Al4BSb5 (space group R3m) / SevenNet-0 (machine-learned potential) / cell volume V (hexagonal axes, 30 atoms): 827.1 Å³ / volume per atom: 27.57 Å³
P-gold(I) bromide / vdW-DF-C09 / volume of the unit cell: 210.9 Å³ / number of formula units Z: 4 / volume per atom: 26.36 Å³
YScAl2N4 (space group R-3m) / DFT-r2SCAN / conventional cell volume (hexagonal axes, 24 atoms): 254.6 Å³
PbGe3 (space group I-42d) / DFT-r2SCAN / unit-cell volume: 431.5 Å³ / number of formula units Z: 4
zirconium triselenide (space group P21/m) / r²SCAN+rVV10 / unit cell volume (Z = 2): 192.6 Å³ / volume per atom: 24.07 Å³
CoInSn2 (space group Imma) / DFT-r2SCAN / volume of the unit cell (16 atoms): 344.8 Å³
InAl4BN6 (space group Cm) / PET-MAD-S 1.6 (machine-learned potential) / conventional cell volume: 252.0 Å³ / number of formula units Z: 2 / volume per atom: 10.50 Å³
Ba4Ru2O9 (space group P63/mmc) / DFT-r2SCAN / cell volume: 504.3 Å³ / number of formula units Z: 2
La8Bi4AsTe3 (space group R-3m) / r²SCAN+rVV10 / cell volume V (hexagonal axes, 48 atoms): 1654 Å³
ReTcSe2S2 (space group P-1) / vdW-DF-cx / volume of the unit cell (24 atoms): 462.2 Å³ / volume per atom: 19.26 Å³
Ba2Sb (space group Fm-3m) / HISS+SOC / cell volume: 556.8 Å³ / number of formula units Z: 4
ordered Cs0.5Rb0.5AgTe (space group P-3m1) / DFT (LDA) / unit cell volume (6 atoms): 197.6 Å³ / volume per atom: 32.93 Å³
Li2Co5O8 (space group C2/m) / r²SCAN+U / unit cell volume (30 atoms): 262.8 Å³
pyrite-type CdSe2 (space group Pa-3) / r²SCAN+rVV10 / unit cell volume: 292.7 Å³ / number of formula units Z: 4 / volume per atom: 24.39 Å³
Sc2In2C (space group R-3m) / r²SCAN+SOC / unit cell volume (hexagonal axes): 302.8 Å³ / number of atoms in the cell: 15 / volume per atom: 20.18 Å³
FePt (space group Imm2) / MACE-MPA-0 (machine-learned potential) / conventional cell volume: 225.9 Å³ / number of formula units Z: 8
Cu2MgSiSe2S2 (space group C2) / r²SCANh / volume of the conventional unit cell (Z = 2): 324.0 Å³ / volume per atom: 20.25 Å³
PbSiCSn (space group R3m) / rev-vdW-DF2 / unit cell volume (hexagonal axes): 501.0 Å³ / number of atoms in the cell: 24
rock-salt calcium oxide (space group Fm-3m) / PET-OMat (a learned potential that was trained on PBE), at its own relaxed structure and not DFT's / unit-cell volume (Z = 4): 113.4 Å³ / volume per atom: 14.17 Å³
rock-salt ScN (space group Fm-3m) / rev-vdW-DF2 / cell volume (8 atoms): 90.73 Å³ / volume per atom: 11.34 Å³
Rb2BaMgBr6 (space group Fm-3m) / r²SCAN+rVV10 / unit cell volume (Z = 4): 1496 Å³ / volume per atom: 37.41 Å³
Sr7In3O2 (space group Cmmm) / MACE-MPA-0 (machine-learned potential) / unit cell volume (24 atoms): 695.7 Å³
wurtzite cadmium selenide / DFT-PBE / unit cell volume (4 atoms): 119.7 Å³
BiSb3O6 (space group Pnma) / DFT-r2SCAN / unit cell volume (Z = 4): 717.6 Å³
NbVO5 (space group Cm) / r²SCAN+D4 / unit cell volume: 182.1 Å³ / number of atoms in the cell: 14
zinc-blende GaBi (space group F-43m) / r²SCAN+rVV10 / unit-cell volume: 252.2 Å³ / number of atoms in the cell: 8
Co5Al2In (space group I4/mmm) / DFT-r2SCAN / conventional cell volume: 198.0 Å³ / number of atoms in the cell: 16 / volume per atom: 12.37 Å³
Ti4MoCN4 (space group R3m) / PW91 / unit cell volume (hexagonal axes, Z = 3): 295.2 Å³
Rb3AuBr2 (space group Immm) / MACE-MPA-0 (machine-learned potential) / cell volume V: 508.0 Å³ / number of formula units Z: 2
RbLiPu2S4 (space group Cmcm) / DFT-r2SCAN / volume of the conventional unit cell: 812.8 Å³ / number of formula units Z: 4
Pd5GeSb (space group P63) / r²SCAN+rVV10 / unit cell volume (Z = 6): 668.2 Å³
TiCuAg (space group I4mm) / DFT-PBEsol / cell volume: 88.19 Å³ / number of formula units Z: 2 / volume per atom: 14.70 Å³